Within r²SCAN, Mg2CuO3 [C2/m] is found to have a phonon contribution to the entropy (T = 50 K) of 2.4 J/(mol K), a phonon contribution to the entropy (T = 100 K) of 16.2 J/(mol K), a phonon contribution to the entropy (T = 200 K) of 59.4 J/(mol K), a phonon contribution to the entropy (T = 298 K) of 100.2 J/(mol K), a phonon contribution to the entropy (T = 600 K) of 190.8 J/(mol K) and a phonon contribution to the entropy (T = 1000 K) of 264.0 J/(mol K).
YHfB4 [Pmmm] was studied in r²SCAN, where its lowest zone-centre optic mode frequency (negative when imaginary) equals 177.7 cm⁻¹, its isotropically averaged linear thermal expansion coefficient (TEC) at 300 K equals 5.663 10⁻⁶/K, its average Grüneisen parameter at 300 K equals 1.360, its molar heat capacity at constant pressure and 300 K equals 102.96 J/(mol K) and its entropy at 298.15 K equals 87.48 J/(mol K).
Within r²SCAN, Al2La3O7 [I4/mmm] is found to have an E_above_hull of 63 meV/atom, a cohesive energy Ec of 6.72 eV per atom, an electronic DOS g(EF) of 0.19 per eV per atom, a bare Sommerfeld coefficient of 5.4 mJ/(mol K²) and a mass density of 6.73 g/cm3.
Within PBEsol+DMFT, Y3FeMg5 [P-62m] (remark: not the ground state) is found to have a Sommerfeld constant of 103.32 mJ/(mol K²).
Y2BaSi2O7F2 [P-1] was studied in r²SCAN, where its constant-volume heat capacity at 50 K equals 41 J/(mol K), its constant-volume heat capacity at 100 K equals 111 J/(mol K), its constant-volume heat capacity at 200 K equals 204 J/(mol K), its constant-volume heat capacity at 298 K equals 255 J/(mol K), its constant-volume heat capacity at 600 K equals 315 J/(mol K) and its constant-volume heat capacity at 1000 K equals 336 J/(mol K).
Ta7GdO19 [P-6c2] was studied in r²SCAN, where its 300 K volume equals 12.47 Å3/atom, its mass density at 300 K equals 8.52 g/cm3, its static bulk modulus equals 203 GPa, its bulk modulus B at 0 K equals 200 GPa, its bulk modulus B at 300 K equals 198 GPa and its constant-pressure heat capacity at 300 K equals 510 J/(mol K).
Within r2SCAN+U+rVV10, Cs3KMn2Br9 [P-3m1] is found to have an E_above_hull of 43 meV/atom, an electronic DOS g(EF) of 0.17 per eV per atom, a bare Sommerfeld coefficient of 6.0 mJ/(mol K²) and a mass density of 4.17 g/cm3.
Mg2Cu5Zn [P4/mmm] was studied in r²SCAN, where its E_above_hull equals 81 meV/atom, its cohesive energy Ec equals 3.10 eV per atom, its electronic DOS g(EF) equals 0.28 per eV per atom, its bare Sommerfeld coefficient equals 5.28 mJ/(mol K²) and its mass density equals 6.77 g/cm3.
ZnRhNi2C [P4/mmm] was studied in r²SCAN, where its E_above_hull equals 100 meV/atom, its cohesive energy Ec equals 4.84 eV per atom, its electronic DOS g(EF) equals 0.71 per eV per atom, its bare Sommerfeld coefficient equals 8.40 mJ/(mol K²) and its mass density equals 8.81 g/cm3.
Within r²SCAN, ZnNi5Y12 [Immm] is found to have an E_above_hull of 14 meV/atom, a cohesive energy Ec of 4.37 eV per atom, an electronic DOS g(EF) of 0.95 per eV per atom, a bare Sommerfeld coefficient of 40.5 mJ/(mol K²) and a mass density of 5.40 g/cm3.
La4K5Si4O16F [I-4] was studied in r²SCAN, where its phonon contribution to the entropy (T = 50 K) equals 45 J/(mol K), its phonon contribution to the entropy (T = 100 K) equals 180 J/(mol K), its phonon contribution to the entropy (T = 200 K) equals 447 J/(mol K), its phonon contribution to the entropy (T = 298 K) equals 657 J/(mol K), its phonon contribution to the entropy (T = 600 K) equals 1098 J/(mol K) and its phonon contribution to the entropy (T = 1000 K) equals 1458 J/(mol K).
NaRhBr6 [R-3] was studied in PBEsol+DMFT, where its Sommerfeld constant equals 17.528 mJ/(mol K²).
AlFe4VSi2 [R-3m] was studied in r²SCAN, where its phonon contribution to the entropy (T = 50 K) equals 2.4 J/(mol K), its phonon contribution to the entropy (T = 100 K) equals 20.0 J/(mol K), its phonon contribution to the entropy (T = 200 K) equals 85.6 J/(mol K), its phonon contribution to the entropy (T = 298 K) equals 145.6 J/(mol K), its phonon contribution to the entropy (T = 600 K) equals 272.0 J/(mol K) and its phonon contribution to the entropy (T = 1000 K) equals 370.4 J/(mol K).
Within r²SCAN, AuAgZrMg [F-43m] is found to have an E_above_hull of 0.0 meV/atom, a cohesive energy Ec of 3.83 eV per atom, an electronic DOS g(EF) of 0.41 per eV per atom, a bare Sommerfeld coefficient of 3.84 mJ/(mol K²), a mass density of 9.31 g/cm3 and a formation enthalpy with spin-orbit coupling of -0.429 eV per atom.
Within r²SCAN, InCa [I4/mmm] is found to have a constant-volume heat capacity at 50 K of 23.2 J/(mol K), a constant-volume heat capacity at 100 K of 39.0 J/(mol K), a constant-volume heat capacity at 200 K of 46.8 J/(mol K), a constant-volume heat capacity at 298 K of 48.4 J/(mol K), a constant-volume heat capacity at 600 K of 49.6 J/(mol K) and a constant-volume heat capacity at 1000 K of 49.8 J/(mol K).
Within r²SCAN, Ni-substituted Cu9Al4 (12 of 36 Cu sites) (remark: it fails the test of stability) is found to have a reaction volume change ΔV/V0 (elements → compound) of -5.07 %, a formation energy of -0.322 eV/atom and an energy relative to competing phases of 0.052 eV/atom.